1. Pb$_{2}$Hf$_{4}$C$_{3}$ (#164): r²SCAN total magnetic moment per formula unit 0.00 μB
2. Al$_{3}$Pt$_{12}$Fe (#123): r²SCAN total magnetic moment per formula unit 0.00 μB
3. Ca$_{2}$MgC$_{3}$O$_{9}$ (#165): r²SCAN total magnetic moment per formula unit 0.00 μB
4. MnTl$_{2}$Cl$_{5}$Br (#107): HSE (remark: another spin order may be lower) total magnetic moment per formula unit 3.00 μB
5. ZrCu$_{2}$O$_{5}$ (#11): r²SCAN total magnetic moment per formula unit 0.00 μB
6. PdGeO4 (Cmmm): r²SCAN total magnetic moment per formula unit 0.00 μB
7. BiMn$_{2}$Ti (#140): GGA-PBE (remark: another spin order may be lower) total magnetic moment per formula unit 5.34 μB
8. TiZr$_{3}$Sb$_{2}$ (#71): r²SCAN total magnetic moment per formula unit 0.00 μB
9. CrVO4-type TiPO$_{4}$: r2SCAN+U total magnetic moment per formula unit 0.00 μB
10. Pd$_{4}$SrB (#191): r²SCAN total magnetic moment per formula unit 0.00 μB
11. PrIn₇Se₂₀ (Cm, No. 8): r2SCAN+rVV10 (remark: 4f moments left out) total magnetic moment per formula unit 0.00 μB
12. CaZn2O3 (Cmc21): r²SCAN total magnetic moment per formula unit 0.00 μB